Cs2KBiF6 in Fm-3m by G0W0 from r2SCAN (with r2SCAN's spin-orbit coupling added) → theoretical spin-orbit-corrected G0W0 minimum direct gap 7.27 eV, lowest direct bandgap relative to the fundamental bandgap (one-shot GW with spin-orbit interaction) 0.00 eV
SF₇B in R3m by r2SCAN+D4 → theoretical direct band gap 6.26 eV
hafnium zirconium titanium oxide Hf₂ZrTiO₈ in Pmm2 by GGA-PBE → enthalpy of formation -3.31 eV per atom
cubic Laves phase Ni₂Hf by PET-OMAD-S (machine-learned potential) → bulk modulus 173 GPa
Mn₄KAsSe₃ in Cmcm by r²SCAN → magnetic moment 0.00 μ_B/atom
scandium indium nitride ScInN₂ in P4̄m2 by PET-OMAD-S (machine-learned potential) → enthalpy of formation -0.86 eV per atom
sodium barium indium phosphide NaBaInP₂ in P2₁/c by GGA-PBE → enthalpy of formation -0.70 eV per atom
Mg-Au-Al compound MgAu₂Al₂ in P3̄m1 by r²SCAN → enthalpy of formation -0.49 eV per atom